formula & symmetry & case & theory & remark & result & lab value \\
\hline
CaHF (calcium hydride fluoride) & P4$_{2}$22, #93 & - & HSE06+BSE & - & electron–hole binding energy of the lowest direct excitonic state 1.240 eV; energy of the lowest optically active exciton 3.420 eV; optical absorption threshold at 10 per micron 3.262 eV; reflectance at 589 nm 8.867 %; index of refraction at 589 nm 1.848 & - \\
C2H8FN4O4P & Cc & -1.6% uniaxial strain along [001] & HSE06+BSE & - & electron–hole binding energy of the lowest direct excitonic state 2.996 eV; energy of the lowest optically active exciton 4.812 eV; BSE refractive index at 589 nm 1.699 & - \\
C-type lutetium pyrosilicate & - & - & HSE06+BSE & doubtful & electron–hole binding energy of the lowest direct excitonic state 1.039 eV; energy of the lowest optically active exciton 5.497 eV; BSE refractive index at 589 nm 1.845 & Lu2Si2O7 (C2/m): refractive index = 1.74 (Ce-doped) \\
ZrF$_{4}$ (zirconium tetrafluoride) & Fddd, #70 & keeping the PtF$_{4}$ lattice & HSE06+BSE & - & electron–hole binding energy of the lowest direct excitonic state 2.304 eV; energy of the lowest optically active exciton 6.158 eV; BSE refractive index at 589 nm 1.680 & unstrained ZrF4 (monoclinic, C2/c): refractive index = 1.59 (at 589 nm, single value) \\
cubic pyrochlore scandium pyrogermanate & - & - & HSE06+BSE & - & electron–hole binding energy of the lowest direct excitonic state 0.696 eV; energy of the lowest optically active exciton 5.132 eV; reflectance at 589 nm 13.05 %; index of refraction at 589 nm 2.131 & Sc2Ge2O7 (C2/m): refractive index = 1.847 \\
ZnCdO$_{2}$ & Cmc2$_{1}$, #36 & (010)-oriented surface, film thickness 6.3 Å & HSE06+BSE & - & electron–hole binding energy of the lowest direct excitonic state 0.617 eV; energy of the lowest optically active exciton 1.030 eV & - \\
KClF$_{6}$ & R$\bar{3}$, #148 & - & HSE06+BSE & - & electron–hole binding energy of the lowest direct excitonic state 2.798 eV; energy of the lowest optically active exciton 2.560 eV & - \\
C$_{14}$H$_{24}$Si$_{2}$ & C2/m, #12 & - & HSE06+BSE & - & electron–hole binding energy of the lowest direct excitonic state 2.517 eV; BSE refractive index at 589 nm 1.745 & - \\
M-fergusonite lutetium niobate & - & +2% [010] uniaxial strain, lateral dimensions fixed & HSE06+BSE & doubtful & electron–hole binding energy of the lowest direct excitonic state 0.837 eV; BSE refractive index at 589 nm 2.227 & - \\
pyrite-type zinc peroxide & - & under biaxial strain of +1% in the (110) plane & G0W0+BSE & - & electron–hole binding energy of the lowest direct excitonic state 1.212 eV; BSE refractive index at 589 nm 1.833 & - \\
alpha-quartz germanium dioxide & - & +1.6% [1$\bar{1}$00] uniaxial strain, lateral dimensions fixed & HSE06+BSE & - & electron–hole binding energy of the lowest direct excitonic state 0.794 eV; BSE refractive index at 589 nm 1.838 & unstrained GeO2 (quartz, P3121): refractive index = 1.735 \\
Cs3SeO4F & P-43m & on the lattice of Cs3TeO4F & HSE06+BSE & - & electron–hole binding energy of the lowest direct excitonic state 2.415 eV; BSE refractive index at 589 nm 1.628 & - \\